DFT results

Compound & Symmetry & Theory & Result & experimental value \\
\hline
InMoF₆ (indium molybdenum fluoride) & R3̄ & r²SCAN+U & shear elastic modulus 21 GPa; modulus of elasticity in tension 50 GPa & - \\
MgFeTi(PO₄)₃ & R3c & r²SCAN+U & shear elastic modulus 64.7 GPa; modulus of elasticity in tension 168 GPa; negative ratio of transverse to axial strain 0.30; calculated density 3.17 g/cc; inverse volume compressibility 136 GPa; universal anisotropy factor AU 0.11 & - \\
Pd₁₃Te₂ (palladium telluride) & P1̄ & r2SCAN & shear elastic modulus 30.0 GPa; modulus of elasticity in tension 84.8 GPa; negative ratio of transverse to axial strain 0.41; calculated density 11.4 g/cc; inverse volume compressibility 159 GPa; universal anisotropy factor AU 3.1 & - \\
LaTi₄N₆ (lanthanum titanium nitride) & Cmcm & r2SCAN & shear elastic modulus 147 GPa; modulus of elasticity in tension 364 GPa & - \\
Mg₂Al₂C₂S & R3̄m & r²SCAN+rVV10 & shear elastic modulus 79 GPa; modulus of elasticity in tension 195 GPa & - \\
ordered Ta₀.₅Nb₀.₅C & R3m & r2SCAN & shear elastic modulus 214 GPa; modulus of elasticity in tension 523 GPa; negative ratio of transverse to axial strain 0.22; calculated density 10.9 g/cc; inverse volume compressibility 314 GPa; universal anisotropy factor AU 0.04 & - \\
ordered Hg₀.₅Zn₀.₅S & P3m1 & r2SCAN & shear elastic modulus 22.2 GPa; modulus of elasticity in tension 59.9 GPa; negative ratio of transverse to axial strain 0.35; calculated density 6.06 g/cc; inverse volume compressibility 64.6 GPa; universal anisotropy factor AU 0.32 & - \\
SrZnIn₄ intermetallic & Cmcm & r2SCAN & shear elastic modulus 14.7 GPa; modulus of elasticity in tension 39.7 GPa; negative ratio of transverse to axial strain 0.35; calculated density 6.59 g/cc; inverse volume compressibility 43.6 GPa; universal anisotropy factor AU 1.6 & - \\
Mg3FeCr8O16 & P1 & r²SCAN+U & shear elastic modulus 73.8 GPa; modulus of elasticity in tension 196 GPa; negative ratio of transverse to axial strain 0.33; calculated density 4.55 g/cc; inverse volume compressibility 188 GPa; universal anisotropy factor AU 0.50 & - \\
Ca2AgIn & Pmma & r2SCAN & shear elastic modulus 11.6 GPa; modulus of elasticity in tension 31.6 GPa; negative ratio of transverse to axial strain 0.37; calculated density 4.72 g/cc; inverse volume compressibility 39.2 GPa; universal anisotropy factor AU 22 & - \\
Hf5Fe4Ru & P4/mmm & r2SCAN & shear elastic modulus 88.8 GPa; modulus of elasticity in tension 226 GPa; negative ratio of transverse to axial strain 0.27; calculated density 12.8 g/cc; inverse volume compressibility 167 GPa; universal anisotropy factor AU 0.38 & - \\
Er₃Si₃O₁₀F & P2₁/c & r2SCAN & shear elastic modulus 65.9 GPa; modulus of elasticity in tension 171 GPa; negative ratio of transverse to axial strain 0.30; calculated density 6.20 g/cc; inverse volume compressibility 139 GPa; universal anisotropy factor AU 0.53 & - \\
ordered Ba₀.₅Ca₀.₅AgZn & P3̄m1 & r2SCAN & shear elastic modulus 10.8 GPa; modulus of elasticity in tension 29.8 GPa; negative ratio of transverse to axial strain 0.38; calculated density 5.69 g/cc; inverse volume compressibility 38.6 GPa; universal anisotropy factor AU 0.27 & - \\
B1 praseodymium monoarsenide & - & r²SCAN+rVV10 & shear elastic modulus 50.3 GPa; modulus of elasticity in tension 123 GPa; negative ratio of transverse to axial strain 0.23; calculated density 6.42 g/cc; inverse volume compressibility 75.6 GPa; universal anisotropy factor AU 0.80 & density 6.606 g/cm³ (NaCl type) \\
FeSbTe & P2₁/c & r2SCAN & shear elastic modulus 63.2 GPa; modulus of elasticity in tension 147 GPa; negative ratio of transverse to axial strain 0.16; calculated density 7.91 g/cc; inverse volume compressibility 68.3 GPa; universal anisotropy factor AU 1.1 & density 7.97 g/cm³ (arsenopyrite type, 298 K, X-ray density) \\
Mg₃Zr₉C₂N₁₀ & P3̄m1 & PBEsol & shear elastic modulus 177 GPa; modulus of elasticity in tension 427 GPa & - \\
Cu₃O₂(BO₃) & P2₁/c & r2SCAN & shear elastic modulus 42.8 GPa; modulus of elasticity in tension 106 GPa; negative ratio of transverse to axial strain 0.24; calculated density 5.18 g/cc; inverse volume compressibility 51.3 GPa; universal anisotropy factor AU 3.7 & - \\
Sc₃IrB₇ (scandium iridium boride) & Cmcm & r2SCAN & shear elastic modulus 185 GPa; modulus of elasticity in tension 428 GPa; negative ratio of transverse to axial strain 0.16; calculated density 5.97 g/cc; inverse volume compressibility 207 GPa; universal anisotropy factor AU 0.03 & - \\
MgPdZn₂ intermetallic & Pmmn & r2SCAN & shear elastic modulus 28.4 GPa; modulus of elasticity in tension 77.9 GPa; negative ratio of transverse to axial strain 0.37; calculated density 7.28 g/cc; inverse volume compressibility 100 GPa; universal anisotropy factor AU 3.4 & - \\
Ca₂MnN₂ (calcium manganese nitride) & C2/m & r2SCAN & shear elastic modulus 49.8 GPa; modulus of elasticity in tension 125 GPa; negative ratio of transverse to axial strain 0.25; calculated density 3.48 g/cc; inverse volume compressibility 84.0 GPa; universal anisotropy factor AU 0.30 & - \\
fibrous red P & P-1 & r²SCAN+rVV10 & shear elastic modulus 13.1 GPa; modulus of elasticity in tension 32.6 GPa; negative ratio of transverse to axial strain 0.24; calculated density 2.32 g/cc; inverse volume compressibility 13.5 GPa; universal anisotropy factor AU 8.2 & P (black, Cmce): bulk modulus 30 GPa; P (white, I-43m): shear modulus 1.77 GPa, Young's modulus 4.61 GPa, Poisson's ratio 0.335, density 1.823 g/cm³ (298 K) \\
Ac₅Pt₂O₁₂ (actinium platinum oxide) & C2/m & r2SCAN & shear elastic modulus 49 GPa; modulus of elasticity in tension 130 GPa & - \\
Ca₃Pd intermetallic & Pnma & r2SCAN & shear elastic modulus 13.7 GPa; modulus of elasticity in tension 35.3 GPa; negative ratio of transverse to axial strain 0.29; calculated density 2.99 g/cc; inverse volume compressibility 27.6 GPa; universal anisotropy factor AU 0.59 & - \\
AgZn₂GaTe₄ (silver zinc gallium telluride) & I4̄2m & r²SCAN+rVV10 & shear elastic modulus 21.2 GPa; modulus of elasticity in tension 55.9 GPa; negative ratio of transverse to axial strain 0.32; calculated density 5.84 g/cc; inverse volume compressibility 51.0 GPa; universal anisotropy factor AU 0.75 & - \\
C₆H₁₂N₂O₂S & P1̄ & r²SCAN+rVV10 & shear elastic modulus 9.3 GPa; modulus of elasticity in tension 22.9 GPa; negative ratio of transverse to axial strain 0.23; calculated density 1.54 g/cc; inverse volume compressibility 13.8 GPa; universal anisotropy factor AU 0.51 & - \\
LaPdAg4 & F-43m & r2SCAN & shear elastic modulus 27.2 GPa; modulus of elasticity in tension 74.3 GPa; negative ratio of transverse to axial strain 0.37; calculated density 9.45 g/cc; inverse volume compressibility 93.6 GPa; universal anisotropy factor AU 0.00 & - \\
C2H3N3O5SZn2 & Pnma & r²SCAN+rVV10 & shear elastic modulus 21.1 GPa; modulus of elasticity in tension 56.2 GPa; negative ratio of transverse to axial strain 0.33; calculated density 3.07 g/cc; inverse volume compressibility 54.0 GPa; universal anisotropy factor AU 0.92 & - \\
Sc₂SnSb (scandium tin antimonide) & Cmcm & r2SCAN & shear elastic modulus 37 GPa; modulus of elasticity in tension 94 GPa & - \\
Sc8C3O & R-3m & r2SCAN & shear elastic modulus 58.9 GPa; modulus of elasticity in tension 146 GPa; negative ratio of transverse to axial strain 0.24; calculated density 3.36 g/cc; inverse volume compressibility 92.5 GPa; universal anisotropy factor AU 1.3 & - \\
Li₃AuBi intermetallic & P2₁/m & r2SCAN & shear elastic modulus 17 GPa; modulus of elasticity in tension 45 GPa & - \\
trisodium orthoborate & P2₁/c & r2SCAN & shear elastic modulus 27 GPa; modulus of elasticity in tension 70 GPa & - \\
Hg₃Zn₃Se₂S₄ & P4̄m2 & r²SCAN+rVV10 & shear elastic modulus 20 GPa; modulus of elasticity in tension 54 GPa & - \\